Hg$_{4}$InGa$_{7}$O$_{16}$ [R-3m, #166] by r2SCAN+rVV10 -> volume of the conventional unit cell (hexagonal axes) 997.9 Å³, number of formula units Z 3, volume per atom 11.88 Å³
Nb$_{6}$PtCu [Pm-3, #200] by PBEsol -> cell volume V 132.6 Å³, number of atoms in the cell 8
CdPbPAs [R3m, #160] by PET-OMAD-S (machine-learned potential) -> unit-cell volume (hexagonal axes) 334.3 Å³, number of formula units Z 3
Pb$_{6}$Se$_{5}$ [C2/m, #12] by r2SCAN+rVV10 -> unit cell volume (Z = 2) 657.1 Å³
MoRuN$_{2}$ [P6$_{3}$/mmc, #194] by PET-OMAD-S (machine-learned potential) -> unit cell volume (8 atoms) 77.76 Å³
VCu3 [Fm-3m] by optPBE-vdW -> conventional cell volume (Z = 4) 199.8 Å³
BeZn$_{3}$S$_{2}$Se$_{2}$ [Pm, #6] by HISS -> cell volume 157.5 Å³, number of atoms in the cell 8
Ga$_{5}$AlAs$_{6}$ [Cm, #8] by revPBE -> cell volume V 592.2 Å³, number of formula units Z 2
Ga$_{3}$AsP$_{2}$O$_{12}$ [C2, #5] by r2SCAN -> cell volume (36 atoms) 473.1 Å³
K$_{5}$Sr$_{2}$O$_{2}$ [I-42m, #121] by r2SCAN -> unit cell volume (72 atoms) 3697 Å³, volume per atom 51.35 Å³
MgCd3Ta2Pd18 [I4mm] by PBEsol -> volume of the conventional unit cell 730.9 Å³, number of formula units Z 2
Pt$_{2}$IrGe [Fmmm, #69] by r2SCAN -> conventional cell volume 477.6 Å³, number of atoms in the cell 32
NbPtSi [Pnma, #62] by HSE06 -> volume of the conventional unit cell 180.4 Å³, number of atoms in the cell 12, volume per atom 15.04 Å³
Pb$_{2}$Si$_{3}$C$_{5}$ [R3m, #160] by PET-OMAD-S (machine-learned potential) -> cell volume (hexagonal axes, Z = 3) 396.9 Å³, volume per atom 13.23 Å³
SrAu$_{2}$Ge$_{2}$ [I4/mmm, #139] by r2SCAN -> unit cell volume (Z = 2) 214.5 Å³
Ta3WNi4B4 [Pmn21] by r2SCAN -> volume of the conventional unit cell 256.1 Å³, number of atoms in the cell 24, volume per atom 10.67 Å³
MgNb$_{6}$O$_{16}$ [Cm, #8] by PBEsol -> volume of the conventional unit cell (46 atoms) 540.0 Å³
ordered ScSb$_{0.5}$As$_{0.5}$ [R-3m, #166] by r2SCAN -> unit cell volume (hexagonal axes) 275.4 Å³, number of atoms in the cell 12
TiTaAlC [P63mc] by HISS+SOC -> conventional cell volume (8 atoms) 110.1 Å³
Li2Ni3FeSc2O8 [C2] by r2SCAN+U -> volume of the unit cell 304.3 Å³, number of atoms in the cell 32
Hf$_{2}$Ta$_{2}$CN$_{3}$ [P4mm, #99] by vdW-DF3-opt2 -> cell volume (Z = 1) 89.79 Å³
SrIrIn$_{2}$ [Cmcm, #63] by PET-MAD-S 1.6 (machine-learned potential) -> cell volume V (Z = 4) 388.7 Å³
TaNBr [P-3m1] by LDA -> volume of the conventional unit cell 201.4 Å³, number of formula units Z 4, volume per atom 16.79 Å³
Ba$_{2}$Cd(BO$_{3}$)$_{2}$ [C2/m, #12] by rev-vdW-DF2 -> unit cell volume (22 atoms) 299.9 Å³
CSiO$_{4}$ [F-43m, #216] by MACE-MPA-0+D3(BJ) (machine-learned potential) -> cell volume (24 atoms) 321.3 Å³
hexagonal close-packed Ru by MS2 -> unit cell volume (2 atoms) 26.72 Å³
Bi$_{6}$S$_{2}$Se$_{2}$Te$_{5}$ [C2/m, #12] by rev-vdW-DF2 -> unit cell volume (Z = 2) 963.3 Å³
TaAsO [P21/c] by PBEsol -> volume of the conventional unit cell 182.3 Å³, number of formula units Z 4, volume per atom 15.19 Å³
In2Te5(II) [C2/c] by r2SCAN+rVV10 -> unit-cell volume (84 atoms) 2935 Å³
cubic KTaO$_{3}$ by PBEsol -> volume of the conventional unit cell 63.53 Å³, number of atoms in the cell 5, volume per atom 12.71 Å³
Cs$_{2}$ZrSCl$_{4}$ [P4/mmm, #123] by r2SCAN -> volume of the conventional unit cell (8 atoms) 280.6 Å³
ZrZnAl2 [P4/mmm] by PET-OMat-S (machine-learned potential) -> unit cell volume 67.89 Å³, number of atoms in the cell 4